Calculated properties

| compound | symmetry | functional | distance to the next valence band [eV] |
|---|---|---|---|
| C21H14N4 | P-1, No. 2 | r2SCAN+rVV10 | 0.05 |
| NaLi6SbO6 | R-3m, No. 166 | r2SCAN | 0.37 |
| CaAsS3 | P21/c, No. 14 | r2SCAN | 0.00 |
| ZrSnO4 | I-4m2 | r2SCAN | 0.17 |
| LaBiO4 | C2/c, No. 15 | r2SCAN | 0.01 |
| Pb3Pa2Se8 | C2/m | r2SCAN+rVV10 | 0.07 |
| MgIn2O4 | Cm | r2SCAN | 0.02 |
| C7H5FN2S | P21/c | r2SCAN+rVV10 | 0.00 |
| BaSrLaBiO6 | Pc, No. 7 | r2SCAN | 0.00 |
| C15H13NO5S | P-1 | r2SCAN+rVV10 | 0.07 |
| C7H5N3S2 | P21/c, No. 14 | r2SCAN+rVV10 | 0.00 |
| AcBrClF | R3m, No. 160 | r2SCAN+rVV10 | 0.15 |
| RbKThCl6 | P-31c | r2SCAN+rVV10 | 0.00 |
| NaTl2Rh3F12 | R-3m, No. 166 | r2SCAN | 0.00 |
| LiCd2AlTe4 | I-4, No. 82 | r2SCAN+rVV10 | 0.00 |
| Cs3Ta2S11 | P21/c | r2SCAN+rVV10 | 0.00 |
| ordered Ba0.8Sr0.2F2 | I4/m, No. 87 | r2SCAN | 0.00 |
| RbNaSc2Cl8 | R-3, No. 148 | r2SCAN+rVV10 | 0.00 |
| PdH6C4O4 | P21/m, No. 11 | r2SCAN+rVV10 | 1.38 |
| RbK2TbV2O8 | P-3m1, No. 164 | r2SCAN | 0.00 |
| Cs2Al2O(PO4)2 | P-1 | r2SCAN | 0.00 |
| KCdScCl6 | P-31c, No. 163 | r2SCAN+rVV10 | 0.00 |
| Ac2PH2Br | P-3m1 | r2SCAN | 0.34 |
| KLiCu2Se2 | P-3m1, No. 164 | r2SCAN | 0.00 |
| K2PbBeBr6 | R3 | r2SCAN+rVV10 | 0.37 |
| Bi2ZnTiO6 | Cm, No. 8 | r2SCAN+rVV10 | 1.42 |
| US2O9 | P-1, No. 2 | r2SCAN | 0.08 |
| HgGa2Cl8 | C2/m, No. 12 | r2SCAN+rVV10 | 0.00 |
| Mg4TeSe3 | R3m | r2SCAN+rVV10 | 0.00 |
| Cu2ZnSiTeS3 | Cm, No. 8 | r2SCAN | 0.16 |
| Ca2Zn2As3 | C2/m, No. 12 | r2SCAN | 0.33 |
| SiO2 | R-3, No. 148 | r2SCAN | 0.10 |